Calculated properties

LiBi₂ in C2/m, no. 12
functional: r2SCAN+rVV10
bulk modulus B0: 26 GPa

HfCuB in Cmcm, no. 63
functional: r2SCAN meta-GGA
CIELAB lightness L*: 74
CIELAB a* (+ red, − green): 3
color parameter b*: 1
C* (CIELAB color): 3

MgPd₂Ga in P6₃/mmc, no. 194
functional: r2SCAN+D3(BJ)-ATM
formation energy per atom: -0.64 eV per atom

GaNbO₄ in Pnc2, no. 30
functional: HSE06 hybrid DFT
electronic dielectric constant: 4.73
real part of the refractive index: 2.17
optical anisotropy Δn: 0.139
sub-gap reflectivity R: 0.137
αel: 8.44 Å³ per formula unit

Na2HfSeS2 in C2/m
functional: r2SCAN meta-GGA
band gap Eg neglecting spin-orbit coupling (r2SCAN): 2.31 eV

AgPtCu₂ in P2/c, no. 13, 2 + 2 superlattice
functional: EAM (force field)
mean atomic volume: 13.7 Å³ per atom

Ta₆Mo₅Si in Immm, no. 71
functional: r2SCAN meta-GGA
real relative permittivity (n² − k²) at 633 nm: 1.1
imaginary part of the dielectric constant at a wavelength of 633 nm: 30

SrGeOSe₂ in P2₁2₁2₁, no. 19
functional: r2SCAN meta-GGA
RMS atomic displacement (O, a axis, 298 K): 0.110 Å
r.m.s. amplitude of vibration of oxygen parallel to the b axis at 298 K: 0.107 Å
root mean square atomic displacement (O, ∥ c, 298 K): 0.119 Å
RMS atomic displacement (Se, a axis, 298 K): 0.136 Å
r.m.s. amplitude of vibration of selenium parallel to the b axis at 298 K: 0.117 Å
root mean square atomic displacement (Se, ∥ c, 298 K): 0.128 Å

rhombohedral RbTmS₂(10-14) covered by cubic BaF₂(110)
functional: r2SCAN+rVV10 with HSE06 band edges
remark: 4f levels left out
hole barrier from BaF₂ into RbTmS₂: -5.21 eV
electron barrier from RbTmS₂ into BaF₂: 0.443 eV

MgCdSi₂As₄ in I-4, no. 82, Fe dopant on a Mg site (Fe_{Mg}), in the growth that favours it most
functional: r2SCAN with HSE06 band edges
formation energy at the VBM for charge state +2: 1.10 eV
formation energy at the VBM for charge state +1: 0.57 eV
formation energy at the VBM for charge state 0: 0.84 eV
formation energy at the VBM for charge state -1: 2.17 eV
formation energy at the VBM for charge state -2: 4.67 eV

Na₃Bi₂MnS₆ in C2/m, no. 12
functional: r2SCAN meta-GGA
average volume of sodium atoms by Bader partitioning: 9.5 Å³
average volume of bismuth atoms by Bader partitioning: 21.5 Å³
average volume of manganese atoms by Bader partitioning: 10.8 Å³
average volume of sulfur atoms by Bader partitioning: 30.7 Å³

SrCaTe₄ in P4/nbm, no. 125, +0.8% uniaxial strain along [110]
functional: r2SCAN meta-GGA
E_strained − E_unstrained: 0.582 meV atom⁻¹
applied uniaxial stress (σ > 0 for tension): 0.733 GPa

perovskite CaFeO₃ in Pnma, no. 62
functional: r2SCAN+U
logarithmic derivative of the magnetic moment with respect to volume: 0.23
K: 171 GPa

CoSbS in P2₁3, no. 198
functional: r2SCAN meta-GGA
mean Co on-site force constant: 205 N/m
mean Sb on-site force constant: 195 N/m
mean S on-site force constant: 165 N/m

Ba5InAl5 in P-6m2
functional: r2SCAN meta-GGA
bulk modulus B0: 28 GPa

ScNi₆Al₆ in Immm, no. 71
functional: r2SCAN meta-GGA
N(EF): 0.54 per eV per atom